Simulation summary

crystal  symmetry  functional  remark  result
NbHg6  Fm-3m  PET-OMat-S (machine-learned potential)  -  conventional cell volume 681.6 Å³; number of formula units Z 4; volume per atom 24.34 Å³
monoclinic Hf₃Ni₄As₄  Pm, No. 6  r2SCAN  -  conventional cell volume (11 atoms) 173.7 Å³
Na3Mg2(CN2)2(N3)3  C2/m  r2SCAN+rVV10  -  conventional cell volume (Z = 2) 486.0 Å³
HfTa5Mo6  Immm  PET-MAD-S 1.6 (machine-learned potential)  -  conventional cell volume (24 atoms) 408.6 Å³
monoclinic Bi₂SnTe₅  Pm, No. 6  r2SCAN+rVV10  -  conventional cell volume 812.6 Å³; number of atoms in the cell 24
hexagonal Na₃Al₃Ga₂N₆  P-6, No. 174  LDA  -  conventional cell volume 166.3 Å³; number of atoms in the cell 14
LaPd2In2  P21/m  r2SCAN  -  conventional cell volume 229.7 Å³; number of atoms in the cell 10; volume per atom 22.97 Å³
cubic Sc₃TiN₄  Pm-3m, No. 221  RPBE  -  conventional cell volume 89.24 Å³; number of formula units Z 1; volume per atom 11.16 Å³
tetragonal ZnAl₂Te₄  I-42m, No. 121  r2SCAN  -  conventional cell volume (14 atoms) 432.9 Å³
tetragonal In₃Al₂As₅  I-4m2, No. 119  PBEsol  -  conventional cell volume 518.9 Å³; number of formula units Z 2; volume per atom 25.95 Å³
tetragonal Lu₂NBi  P4/nmm, No. 129  SOGGA11  -  conventional cell volume 179.0 Å³; number of atoms in the cell 8
cubic ScPb₂TaO₆  -  MACE-MPA-0 (machine-learned potential)  -  conventional cell volume 554.3 Å³; number of atoms in the cell 40
ε-Ni₃N  -  r2SCAN  -  conventional cell volume 76.79 Å³; number of formula units Z 2
trigonal ordered ReS₀.₅Te₁.₅  P-3m1, No. 164  r2SCAN+rVV10  -  conventional cell volume (12 atoms) 286.1 Å³
tetragonal VGaCo₂  P4/mmm, No. 123  LDA  doubtful  conventional cell volume 44.89 Å³; number of atoms in the cell 4
rhombohedral LaPd₂Si  R-3m, No. 166  PBEsol  -  conventional cell volume (hexagonal axes) 235.9 Å³; number of atoms in the cell 12
tetragonal BeCu₂GeTe₄  I-4, No. 82  PBEsol  -  conventional cell volume 400.0 Å³; number of atoms in the cell 16
rhombohedral BaPtSn₂  R-3m, No. 166  r2SCAN  -  conventional cell volume (hexagonal axes) 341.9 Å³; number of formula units Z 3
hexagonal Nb₂CuAl₃  P6₃/mmc, No. 194  r2SCAN  -  conventional cell volume 181.0 Å³; number of atoms in the cell 12
YHfPt4Ge2  P-6m2  PBEsol  -  conventional cell volume 140.1 Å³; number of formula units Z 1
orthorhombic CaRuSi₃  Cmmm, No. 65  PBEsol  -  conventional cell volume 356.3 Å³; number of atoms in the cell 20
tetragonal Cd₂SeS  P-4m2, No. 115  PBE+D4  -  conventional cell volume 109.0 Å³; number of formula units Z 1
KZnP  P-6m2  HSE06  -  conventional cell volume 74.41 Å³; number of formula units Z 1
VSi3C4  P3m1  PBEsol  -  conventional cell volume 169.8 Å³; number of atoms in the cell 16
36H-SiC  -  Tersoff (force field)  -  conventional cell volume 726.1 Å³; number of formula units Z 36
cubic PdNi₄Ag  F-43m, No. 216  PBEsol  -  conventional cell volume (24 atoms) 290.3 Å³
CsKSeF6  P312  PBEsol  -  conventional cell volume 201.8 Å³; number of formula units Z 1; volume per atom 22.42 Å³
rhombohedral Li₁₄Si₅  R3m, No. 160  PBE  -  conventional cell volume (hexagonal axes, 57 atoms) 816.8 Å³
monoclinic CaMgZn₄As₄  P2/m, No. 10  PET-OMAD-S (machine-learned potential)  -  conventional cell volume (Z = 1) 195.7 Å³; volume per atom 19.57 Å³
Rb3Ag2MnBr8  P-3m1  r2SCAN+U+rVV10  -  conventional cell volume (14 atoms) 464.5 Å³
cubic V₆TeSe  Pm-3, No. 200  PET-OMat-S (machine-learned potential)  -  conventional cell volume 112.3 Å³; number of formula units Z 1
rhodochrosite (MnCO₃)  -  PBE+U  -  conventional cell volume (hexagonal axes) 322.2 Å³; number of formula units Z 6